First-principles data

Within MACE-MPA-0 (machine-learned potential), NaAgLu$_{2}$O$_{4}$ [I$\bar{4}$m2, #119] is found to have a volume of the unit cell (16 atoms) of 215.6 Å³.
Within HISS, YbNi2As2 [Fmmm] is found to have a volume of the unit cell (20 atoms) of 316.3 Å³.
NbWAl$_{6}$ [C2/m, #12] was studied in PBEsol, where its volume of the unit cell (Z = 2) equals 244.7 Å³.
TaNb$_{5}$C$_{6}$ [C2/m, #12] was studied in r²SCAN, where its volume of the unit cell equals 269.5 Å³ and its number of formula units Z equals 2.